Calculated properties

compound & space group & method & CIE 1976 lightness & redness (a*) & colour coordinate b* & C* \\
\hline
Pd3ScS4 & Pm-3n & r2SCAN & 72 & -2 & -5 & 5 \\
HfZrBiAs & P-3m1, trigonal & r2SCAN & 73 & 2 & -4 & 5 \\
CaYRhAg & P4mm & r2SCAN & 79 & 3 & 12 & 12 \\
BaPdZn2 & R3m & r2SCAN & 83 & -4 & 14 & 14 \\
YPd2B & P6222 & r2SCAN & 75 & 1 & 3 & 3 \\
SrRhCuSi2 & I-4m2, tetragonal & r2SCAN & 69 & 13 & 9 & 16 \\
Mg5WRh6 & Immm, orthorhombic & r2SCAN & 80 & 0.00 & 0.00 & 0.00 \\
Hf8RhPd3 & P4/mmm, tetragonal & r2SCAN & 80 & 2 & 4 & 4 \\
ScRuGa & P-62m & r2SCAN & 78 & 5 & 5 & 7 \\
Sc5MgPd4 & P4/mmm, tetragonal & r2SCAN & 75 & 2 & 29 & 29 \\
CrRh3 & Pm-3m, cubic & r2SCAN & 89 & 1 & 4 & 4 \\
ZrZnIn2 & P4/mmm, tetragonal & r2SCAN & 80 & 0.00 & -3 & 3 \\
Y8CuTe4Se3 & R-3m & r2SCAN+rVV10 & 56 & 11 & 2 & 11 \\
La3As2Te & P-3m1, trigonal & r2SCAN+rVV10 & 62 & -1 & -2 & 2 \\
BaRhSn4 & Cmcm, orthorhombic & r2SCAN & 82 & 0.00 & 3 & 3 \\
Pd2CuAl & P4/mmm, tetragonal & r2SCAN & 81 & -1 & 8 & 8 \\
Sc8Ru2Zn & Imm2, orthorhombic & r2SCAN & 77 & 0.00 & 2 & 2 \\
Sc4RuAl & C2/c & r2SCAN & 74 & 3 & 3 & 4 \\
Nb6InAl & Pm-3, cubic & r2SCAN & 80 & 4 & 0.00 & 4 \\
Sc5Ru4In & P4/mmm, tetragonal & r2SCAN & 74 & -4 & 5 & 6 \\
Ti2S3 & R-3 & r2SCAN & 63 & -5 & 3 & 6 \\
W2RuB2 & Pnnm, orthorhombic & r2SCAN & 82 & 0.00 & 5 & 5 \\
Mg6Ag5 & Immm, orthorhombic & r2SCAN & 88 & 1 & -4 & 4 \\
LaY2Sb3 & P-3m1, trigonal & r2SCAN+rVV10 & 68 & 1 & 1 & 1 \\
Cu3Au3Zn & P6_3/m, hexagonal & r2SCAN & 88 & 1 & 9 & 9 \\
Pd2Pt5Zn2 & C2/m & r2SCAN & 86 & 1 & 4 & 4 \\
Ti2GeSi3 & Pmmn, orthorhombic & r2SCAN & 77 & 1 & 1 & 1 \\
Ca2Ni3RhGa4 & P-4m2, tetragonal & r2SCAN & 84 & 0.00 & 8 & 8 \\
Pd4S & P-421c & r2SCAN & 73 & 5 & 0.00 & 5 \\
Sc4HfAl5 & P4/mmm, tetragonal & r2SCAN & 76 & 1 & 2 & 3 \\
Cs3Cd4F12 & Im-3m, cubic & r2SCAN & 13 & -3 & -10 & 10 \\
SrAg2Ga & Pnma, orthorhombic & r2SCAN & 83 & 0.00 & -2 & 2 \\